Computed values

* BaCaBO3F in Cm: r2SCAN elastic constant C44 25.2 GPa, elastic constant C55 32.5 GPa, elastic constant C66 6.4 GPa, elastic constant C15 -1.7 GPa, elastic constant C25 -1.4 GPa, elastic constant C35 0.4 GPa
* In3P2As in C222: HSE06 formation energy from the elements -0.34 eV/atom
* CaPtLi2 in P4/mmm: rev-vdW-DF2 mean atomic volume 19.2 Å3/atom
* PdYF7 in P21/c: r2SCAN energy spacing of the two uppermost valence bands 0.00 eV
* GaNa3B4O9 in P21/m: r2SCAN distance to the convex hull 0.0 meV per atom, E_coh 5.77 eV/atom, calculated density 2.99 g/cm³
* C6H3Cl2OTl in C2: r²SCAN+rVV10 distance to the convex hull 351 meV per atom, E_coh 4.91 eV/atom, calculated density 3.20 g/cm³, DFT+SOC formation energy -0.196 eV/atom
* SnSi2O6 in C222, P2 order with 67% unlike pairs: SCAN (remark: doubtful: it includes the strain energy of another functional's geometry) total energy minus that of the C222 configuration in which 67% of pairs are unlike 17.32 meV per atom
* Bi2FeZr6 in P-62m: PBEsol modulus of rigidity 59 GPa, modulus of elasticity 151 GPa